## ordered Mg0.25Zn0.75O (P3m1)
DFT (PBEsol) results
unit cell volume (8 atoms): 94.89 Å³

## La3AlC (Pm-3m)
DFT (r2SCAN) results
conventional cell volume: 141.9 Å³
number of formula units Z: 1

## VRh2Pd (P4/mmm)
DFT (PBEsol) results
unit-cell volume: 53.95 Å³
number of atoms in the cell: 4
volume per atom: 13.49 Å³

## Se (selenium) (C2)
PET-MAD-S 1.6 (machine-learned potential) results
unit cell volume (6 atoms): 187.0 Å³

## cubic Laves phase YCo2
DFT (r2SCAN) results
unit cell volume: 369.1 Å³
number of atoms in the cell: 24

## CHN (I4mm)
r2SCAN+D3(BJ) results
remark: doubtful
unit-cell volume (Z = 2): 77.05 Å³

## Cs4HTeCl (I4mm)
r2SCAN+rVV10 results
unit cell volume: 599.2 Å³
number of atoms in the cell: 14

## Mn3B4 (Immm)
SCAN results
unit cell volume (14 atoms): 113.1 Å³

## Hg3SeTe2 (I-4m2)
DFT (r2SCAN) results
conventional cell volume: 402.4 Å³
number of atoms in the cell: 12

## KEuPSe4 (P21/m)
PBE0 results
unit cell volume (14 atoms): 433.6 Å³

## ZnAl2Te4 (zinc aluminum telluride) (P-42m)
r2SCAN+rVV10 results
unit-cell volume: 211.5 Å³
number of atoms in the cell: 7
volume per atom: 30.21 Å³

## SbSeBr (P63mc)
DFT (LDA) results
volume of the unit cell (6 atoms): 166.7 Å³
volume per atom: 27.79 Å³

## CsAgAu2Se2 (P-1)
DFT (PBEsol) results
unit cell volume: 184.0 Å³
number of atoms in the cell: 6

## La2LuSn2 (Immm)
hybrid DFT (HSE06) results
unit cell volume (10 atoms): 317.4 Å³

## Cd2Mg2S3Se (Pmm2)
DFT (r2SCAN) results
volume of the conventional unit cell: 198.6 Å³
number of formula units Z: 1

## In2AlGaP3As (Pmm2)
DFT (r2SCAN) results
unit cell volume: 188.3 Å³
number of formula units Z: 1